Simulation summary

HSE06, on the structure from r2SCANh gives LaPaTe4 (R-3m) an electronic permittivity in HSE06 of 11.50.

r2SCAN+rVV10 gives SbScSr (P4/nmm) a colour CIELAB (L*) of 60, a colour CIELAB (a*) of 0.00, a colour CIELAB (b*) of -4 and a colour CIELAB (C*) of 4.

MS-PBEl gives Rh7Au (Fm-3m) a formation energy of 0.11 eV/atom.

r2SCAN+rVV10 gives Cl5V (P-1) a mean on site force constant (V) of 258 N/m and a mean on site force constant (Cl) of 98 N/m.